First-principles data

tetragonal La4Co3Al16 (P4/mmm, No. 123); r2SCAN; unit cell volume 435.4 Å³; number of formula units Z 1